{"compound": "Sr2Pt4AuAs3", "space_group": "P-4m2", "method": "r2SCAN", "states at Fermi level with spin-orbit coupling [per eV per atom]": 0.41}
{"compound": "Sr2Pt4GeSi3", "space_group": "P-4m2", "method": "r2SCAN", "states at Fermi level with spin-orbit coupling [per eV per atom]": 0.42}
{"compound": "Sc2Au3", "space_group": "I4/mmm", "method": "r2SCAN", "states at Fermi level with spin-orbit coupling [per eV per atom]": 0.43}
{"compound": "HfZr5C5", "space_group": "C2/m", "method": "r2SCAN", "states at Fermi level with spin-orbit coupling [per eV per atom]": 0.32, "cohesive energy with spin-orbit coupling [eV/atom]": 7.48}
{"compound": "PtGe", "space_group": "C2/m", "method": "r2SCAN", "states at Fermi level with spin-orbit coupling [per eV per atom]": 0.28}
{"compound": "Nd2Re3B6", "space_group": "C2/c", "method": "r2SCAN", "states at Fermi level with spin-orbit coupling [per eV per atom]": 0.38}
{"compound": "PtGa3", "space_group": "Cmcm", "method": "r2SCAN", "states at Fermi level with spin-orbit coupling [per eV per atom]": 0.25}
{"compound": "Hf5MoRu4", "space_group": "P4/mmm", "method": "r2SCAN", "states at Fermi level with spin-orbit coupling [per eV per atom]": 0.42}
{"compound": "Sr7Au3", "space_group": "P63mc", "method": "r2SCAN", "states at Fermi level with spin-orbit coupling [per eV per atom]": 0.73}
{"compound": "FrAgTl", "space_group": "P21/m", "method": "r2SCAN", "states at Fermi level with spin-orbit coupling [per eV per atom]": 0.41}
{"compound": "La2Cu4AlSn3", "space_group": "P-4m2", "method": "r2SCAN", "states at Fermi level with spin-orbit coupling [per eV per atom]": 0.39}
{"compound": "MnRuSb6", "space_group": "C2/m", "method": "r2SCAN+rVV10", "states at Fermi level with spin-orbit coupling [per eV per atom]": 0.03}
{"compound": "V7Au", "space_group": "I4/mmm", "method": "r2SCAN", "states at Fermi level with spin-orbit coupling [per eV per atom]": 0.69}
{"compound": "CaAu2InAl", "space_group": "P4/nmm", "method": "r2SCAN", "states at Fermi level with spin-orbit coupling [per eV per atom]": 0.38}
{"compound": "La6Sb2AsTe3", "space_group": "C2/m", "method": "r2SCAN+rVV10", "states at Fermi level with spin-orbit coupling [per eV per atom]": 0.43}
{"compound": "CuAg14Au", "space_group": "Amm2", "method": "r2SCAN", "states at Fermi level with spin-orbit coupling [per eV per atom]": 0.23}
{"compound": "YSc2HfS6", "space_group": "R3", "method": "r2SCAN", "states at Fermi level with spin-orbit coupling [per eV per atom]": 0.49, "cohesive energy with spin-orbit coupling [eV/atom]": 5.64}
{"compound": "SrAu4In5", "space_group": "C2/m", "method": "r2SCAN", "states at Fermi level with spin-orbit coupling [per eV per atom]": 0.30}
{"compound": "Zr3TaSe8", "space_group": "R-3m", "method": "r2SCAN+rVV10", "states at Fermi level with spin-orbit coupling [per eV per atom]": 0.34}
{"compound": "ZrRhPdAu", "space_group": "Pmmm", "method": "r2SCAN", "states at Fermi level with spin-orbit coupling [per eV per atom]": 0.14}
{"compound": "YbCu2", "space_group": "Imma", "method": "r2SCAN", "states at Fermi level with spin-orbit coupling [per eV per atom]": 1.22}
{"compound": "LaYRhPt", "space_group": "Amm2", "method": "r2SCAN", "states at Fermi level with spin-orbit coupling [per eV per atom]": 0.57, "cohesive energy with spin-orbit coupling [eV/atom]": 5.61}
{"compound": "CrIr3", "space_group": "P63/mmc", "method": "r2SCAN", "states at Fermi level with spin-orbit coupling [per eV per atom]": 0.71, "cohesive energy with spin-orbit coupling [eV/atom]": 5.87}
{"compound": "Sc2HfZr", "space_group": "R3m", "method": "r2SCAN", "states at Fermi level with spin-orbit coupling [per eV per atom]": 1.23, "cohesive energy with spin-orbit coupling [eV/atom]": 4.84}